First-principles data

hexagonal TiSe (No. 194)
functional: SevenNet-l3i5 (machine-learned potential)
cell volume: 69.03 Å³
number of formula units Z: 2
volume per atom: 17.26 Å³